Computed values

[r²SCAN] Zn2PN3 in Cmc21: elastic stiffness constant C11 = 346 GPa, elastic stiffness constant C12 = 132 GPa, elastic stiffness constant C13 = 105 GPa, elastic stiffness constant C22 = 335 GPa, elastic stiffness constant C23 = 116 GPa, elastic stiffness constant C33 = 373 GPa
[r²SCAN] ZrZn5 in Cmmm: elastic stiffness constant C11 = 180 GPa, elastic stiffness constant C12 = 85.5 GPa, elastic stiffness constant C13 = 44.8 GPa, elastic stiffness constant C22 = 141 GPa, elastic stiffness constant C23 = 72.1 GPa, elastic stiffness constant C33 = 185 GPa